Simulation summary

## CoV3(PO4)6 in P1
r²SCAN+U results
Co atomic magnetic moment μ(Co): 3.11 μ_B